Calculated properties

Calculations on a substitutional Rb impurity at the Na site in Br4CdNa2 in Cmmm (1 in 8) with DD-RSH-CAM yield a calculated widest gap in the density of states around EF of 6.093 eV and a calculated E_LUMO − E_HOMO of 6.093 eV. With DFT-r2SCAN, we obtain for a neutral Ni-site vacancy in BNi2Rh4Sn2 in I4/mmm (Ni-rich) a defect formation energy of 0.91 eV. With DFT-r2SCAN, we obtain for Bi3CuTi2 in P-4m2 a Re(ε) at 633 nm of 12 and an imaginary relative permittivity (2nk) at 633 nm of 25. Calculations on Cu2GaOsSc4 in R-3m with DFT-r2SCAN yield a Sc 3d electron count per atom (filled states) of 1.9, a band center ε_3d − EF of occupied Sc states of -2.06 eV, an Os 5d electron count per atom (filled states) of 7.3, a band center ε_5d − EF of occupied Os states of -2.16 eV, a Cu 3d electron count per atom (filled states) of 9.7 and a band center ε_3d − EF of occupied Cu states of -3.23 eV.